First-principles data

Cs2BaPu2O7 (space group I4/mmm); r2SCAN+U; distance between the nearest plutonium and oxygen atoms 1.97 Å; distance between the nearest barium and oxygen atoms 2.94 Å; distance between the nearest cesium and oxygen atoms 3.12 Å
Co9Se8 (space group #225); SevenNet-l3i5 (machine-learned potential); V/N 16.2 Å³/atom
Ca6FeN5 (space group #193); r2SCAN meta-GGA; hole eff. mass (ab plane) 3.7 m0
BaNi2Bi2 (space group #12); r2SCAN meta-GGA; Re εr at 633 nm wavelength 1.5; absorptive part ε2 of the complex permittivity for 633 nm light 9.6
Sc2NiPt2Cu (space group #72); r2SCAN meta-GGA; unscreened plasma energy of the conduction electrons 3.24 eV; unscreened plasma energy (minimum over polarisation directions) 3.06 eV; lowest plasmon energy ħω_pl 10.10 eV; solar absorptance αs (opaque) 40 %; T_vis of a 10 nm film 17 %; spectral width of the hyperbolic regime 0.00 eV
Hf2TaNbGe2 (space group #71); r2SCAN meta-GGA; N(EF) including spin-orbit coupling 0.38 per eV per atom
Ca2Pd3PtAs4 (space group P-4m2); r2SCAN meta-GGA; absorption cross section per unit volume of a small sphere in water from 400 to 700 nm 29 μm²/μm³; absorption cross section per unit volume of a small sphere in water from 700 to 1350 nm 4.9 μm²/μm³
Na2In2IrO6 (space group #12); r2SCAN meta-GGA; E_hull 74 meV atom⁻¹; E_coh 4.38 eV atom⁻¹; density 6.48 g/cm^3; ΔHf (incl. SOC) -1.562 eV atom⁻¹
NiUCl6 (space group #12); r2SCAN+U+rVV10; E_hull 79 meV atom⁻¹; density 4.19 g/cm^3; ΔHf (incl. SOC) -1.634 eV atom⁻¹
PbTi2O6 (space group #12); r2SCAN meta-GGA; vibrational contribution to the free energy at 50 K 67 meV atom⁻¹; vibrational contribution to the free energy at 100 K 66 meV atom⁻¹; vibrational contribution to the free energy at 200 K 57 meV atom⁻¹; vibrational contribution to the free energy at 298 K 41 meV atom⁻¹; vibrational contribution to the free energy at 600 K -45 meV atom⁻¹; vibrational contribution to the free energy at 1000 K -213 meV atom⁻¹
Zn2SnTe2Se2 (space group P2), at 4 GPa; r2SCAN meta-GGA; min. optical phonon freq. at Γ (imag. as negative) 50.28 cm-1
ZnSbAs (space group P3m1), -4.5% biaxial strain in the (0001) plane, other dimensions held; r2SCAN meta-GGA; density of states N(E) averaged over approximately EF ± 0.2 eV 0.318 states/eV per atom; average electron speed at the Fermi level 10.73 10⁵ m/s; E_strain 48.28 meV atom⁻¹; mean in-plane stress σ∥ (positive = tensile) -8.609 GPa